{"formula": "half-Heusler MnNiSb", "sg": "F-43m", "xc": "optB88-vdW", "unit-cell volume [Å³]": 206.2, "number of formula units Z": 4}
{"formula": "MgCd₅HfO₈", "sg": "Immm", "xc": "MACE-MPA-0 (machine-learned potential)", "unit-cell volume (30 atoms) [Å³]": 415.5}
{"formula": "Er₄Cu₅P₇", "sg": "I4̄2m", "xc": "DFT (r2SCAN)", "unit-cell volume (Z = 2) [Å³]": 523.5}
{"formula": "Zn₅S₂Se₂Te", "sg": "R3m", "xc": "SG4", "unit-cell volume (hexagonal axes) [Å³]": 663.1, "number of formula units Z": 3}